According to r2SCAN+SOC, LiCaMnH8 (I-4) has a valence-band spin-splitting energy of 4 meV, an energy separation of the spin-split conduction bands of 0.00 meV and a SOC-induced spin-splitting parameter α (conduction band) of 0.05 eV Å. According to r2SCAN+SOC, Ag2Cl6Cs2Hg (#166) has a valence-band spin-splitting energy of 0.00 meV, a coefficient α of the SOC-induced valence-band spin splitting of 0.00 eV Å, an energy separation of the spin-split conduction bands of 0.00 meV and a SOC-induced spin-splitting parameter α (conduction band) of 0.00 eV Å. According to r2SCAN+SOC, CsLaTe2 (#194) has a valence-band spin-splitting energy of 0.00 meV, a coefficient α of the SOC-induced valence-band spin splitting of 0.00 eV Å, an energy separation of the spin-split conduction bands of 0.00 meV and a SOC-induced spin-splitting parameter α (conduction band) of 0.00 eV Å. At the r2SCAN+SOC level, Na2PdSe2 (#71) shows a valence-band spin-splitting energy of 0.00 meV, a coefficient α of the SOC-induced valence-band spin splitting of 0.00 eV Å, an energy separation of the spin-split conduction bands of 0.00 meV and a SOC-induced spin-splitting parameter α (conduction band) of 0.00 eV Å. At the r2SCAN+SOC level, Sr4PbO5 (I4) shows a valence-band spin-splitting energy of 0.00 meV, an energy separation of the spin-split conduction bands of 11 meV and a SOC-induced spin-splitting parameter α (conduction band) of 0.10 eV Å. At the r2SCAN+SOC level, YAlWO6 (P-31c) shows a valence-band spin-splitting energy of 0.00 meV, a coefficient α of the SOC-induced valence-band spin splitting of 0.00 eV Å, an energy separation of the spin-split conduction bands of 0.00 meV and a SOC-induced spin-splitting parameter α (conduction band) of 0.00 eV Å. According to r2SCAN+SOC, Mg5Al(OH)13·4H2O (#1) has a valence-band spin-splitting energy of 0.00 meV and an energy separation of the spin-split conduction bands of 0.00 meV. According to r2SCAN+SOC, CsOPaS2 (#11) has a valence-band spin-splitting energy of 0.00 meV, a coefficient α of the SOC-induced valence-band spin splitting of 0.00 eV Å, an energy separation of the spin-split conduction bands of 0.00 meV and a SOC-induced spin-splitting parameter α (conduction band) of 0.00 eV Å.